DFT results

Task: estimate the r2SCAN meta-GGA result for Ta2Mo4C5 [P2/m, No. 10].
Answer: unit-cell volume (11 atoms) 122.5 Å³

Task: estimate the r2SCAN meta-GGA result for HoMo6S8 [R-3].
Answer: unit-cell volume (hexagonal axes, Z = 3) 815.8 Å³

Q: What does vdW-DF give for CaF2 [P4_2/mnm, No. 136]?
A: The unit-cell volume is 99.41 Å³ and the number of atoms in the cell is 6.

Q: What does r2SCAN meta-GGA give for CaP2O4F4 [C2/c]?
A: The unit-cell volume (44 atoms) is 631.0 Å³ and the volume per atom is 14.34 Å³.

Q: What does GGA-PBEsol give for Y2Sc3N5 [I4/mmm, No. 139]?
A: The unit-cell volume (Z = 2) is 250.1 Å³ and the volume per atom is 12.51 Å³.

Task: estimate the r2SCAN meta-GGA result for Na2Ti6O13 [C2/m, No. 12].
Answer: unit-cell volume (Z = 2) 511.6 Å³

Q: What does MACE-MPA-0 (machine-learned potential) give for CuAlF5 [Immm, No. 71]?
A: The unit-cell volume (Z = 2) is 167.2 Å³.

Q: What does HSEsol give for CsCl-type TmZn?
A: The unit-cell volume (2 atoms) is 42.22 Å³.

Q: What does r2SCAN meta-GGA give for Ba4Pb2BiAsSb2 [Pm, No. 6]?
A: The unit-cell volume (10 atoms) is 414.4 Å³.

Q: What does WC give for Ag2TaNbO6 [R3, No. 146]?
A: The unit-cell volume (hexagonal axes) is 359.7 Å³ and the number of atoms in the cell is 30.

Task: estimate the r2SCAN meta-GGA result for Pt3PdSi4 [P2_1/m, No. 11].
Answer: unit-cell volume 240.4 Å³ and number of atoms in the cell 16

Q: What does r2SCAN meta-GGA give for Nb3H2 [C2/m, No. 12]?
A: The unit-cell volume is 119.4 Å³, the number of atoms in the cell is 10 and the volume per atom is 11.94 Å³.

Task: estimate the HSE06 hybrid DFT result for HfZrW2C2N2 [C2/m, No. 12].
Answer: unit-cell volume 357.8 Å³, number of atoms in the cell 32 and volume per atom 11.18 Å³

Q: What does r2SCAN+rVV10 give for NaGeSi2As3 [P63/m]?
A: The unit-cell volume (42 atoms) is 1165 Å³.

Task: estimate the rev-vdW-DF2 result for SbNSe [P2_1/c, No. 14].
Answer: unit-cell volume (12 atoms) 371.9 Å³

Q: What does AM05 give for W4GaGeC2 [P-6m2, No. 187]?
A: The unit-cell volume is 104.6 Å³ and the number of atoms in the cell is 8.

Q: What does r2SCAN meta-GGA give for Pt2CuIn [I4/mmm]?
A: The unit-cell volume (Z = 2) is 123.3 Å³.

Q: What does MACE-MPA-0 (machine-learned potential) give for ZrPd2PtSi4 [Pm]?
A: The unit-cell volume is 126.3 Å³ and the number of formula units Z is 1.

Q: What does GFN1-xTB (tight binding) give for WZrSe4 [P-6m2, No. 187]?
A: The unit-cell volume is 127.7 Å³ and the number of formula units Z is 1.

Q: What does r2SCAN meta-GGA give for K4Nb3SbO12 [Cm, No. 8]?
A: The unit-cell volume is 508.0 Å³ and the number of atoms in the cell is 40.

Q: What does PBE+D3(BJ) give for Ca6Sb3Br2Cl [P31m, No. 157]?
A: The unit-cell volume (12 atoms) is 411.2 Å³.

Q: What does PET-MAD-S 1.6 (machine-learned potential) give for AlBN2 [P3m1, No. 156]?
A: The unit-cell volume is 32.82 Å³ and the number of atoms in the cell is 4.

Task: estimate the BEEF-vdW result for CsCuCdS2 [Cmme].
Answer: unit-cell volume (20 atoms) 583.8 Å³ and volume per atom 29.19 Å³

Q: What does GGA-PBEsol give for Zr3Pd2Ni2Bi2As2 [Pm]?
A: The unit-cell volume is 204.7 Å³ and the number of atoms in the cell is 11.

Task: estimate the HSE06 hybrid DFT result for Cd3GeTe4 [Pm-3m, No. 221].
Answer: unit-cell volume 220.7 Å³ and number of atoms in the cell 8

Task: estimate the HSE06 hybrid DFT result for Ga4SnSb2Te [Fmm2, No. 42].
Answer: unit-cell volume (Z = 12) 2823 Å³

Task: estimate the PBEsol+D3 result for alpha-CsPbI3 [Pm-3m, No. 221].
Answer: unit-cell volume 238.1 Å³ and number of formula units Z 1

Task: estimate the r2SCAN meta-GGA result for Zn2InP2 [I4/mmm, No. 139].
Answer: unit-cell volume (Z = 2) 197.2 Å³

Q: What does r2SCAN meta-GGA give for CsNa4Hg3F12 [Im-3]?
A: The unit-cell volume (40 atoms) is 598.4 Å³ and the volume per atom is 14.96 Å³.

Task: estimate the GGA-PBEsol result for Sc2Ru3Pt [R-3m].
Answer: unit-cell volume (hexagonal axes) 290.6 Å³ and number of atoms in the cell 18

Task: estimate the r2SCAN meta-GGA result for RaSr3 [Fm-3m, No. 225].
Answer: unit-cell volume 954.6 Å³ and number of atoms in the cell 16

Q: What does HSE06 hybrid DFT give for Sc2HfIr2 [P-3m1]?
A: The unit-cell volume (5 atoms) is 98.52 Å³.